Compound & Space group & Method & Remark & Result \\
\hline
double perovskite Gd2MgIrO6 & - & DFT (r2SCAN) & - & rms displacement at 298 K (Gd, a) 0.072 Å; rms displacement at 298 K (Gd, b) 0.064 Å; rms displacement at 298 K (Gd, c) 0.073 Å; rms displacement at 298 K (Mg, a) 0.071 Å; rms displacement at 298 K (Mg, b) 0.068 Å; rms displacement at 298 K (Mg, c) 0.069 Å \\
Sc4AsTe3 & Cmmm & r2SCAN+rVV10 & - & volume 24.0 Å³/atom \\
LaBiHf2O7 & Cc & hybrid DFT (HSE06) & - & calculated least direct gap 4.98 eV \\
V5RuGe2 & P-4m2 & PET-OMAD-S (machine-learned potential) & - & formation energy -0.44 eV/atom \\
tetragonal Pu4LaCo3 & I4/mcm & DFT (PBEsol) & doubtful & density 13.91 g/cm³; mean distance to the nearest neighbour 2.623 Å; lattice constant a 10.27 Å; lattice constant c 5.847 Å; mean distance from the La site to its 6 nearest neighbours 2.868 Å \\
orthorhombic Ba2HgBi2 & Cmc21 & r2SCAN+rVV10 & - & interband ε2 (0.5 eV) 5.3; interband ε2 (0.75 eV) 5.9; interband ε2 (1 eV) 5.9; interband ε2 (1.25 eV) 6.1; interband ε2 (1.5 eV) 9.6; interband ε2 (2 eV) 17 \\
MgZnO (18.75% Mg)/MgZnO (6.25% Mg) interface, (0001) orientation, at the in-plane lattice constant of GaN & - & HSE06 with spin–orbit coupling & this method failed a lab check: barrier for holes & hole barrier from the first layer into the second -0.088 eV \\
Ti3Nb2Au & P4/mmm & PET-MAD-S 1.6 (machine-learned potential) & - & lowest optical phonon at the zone centre (negative if imaginary) 83.52 cm⁻¹ \\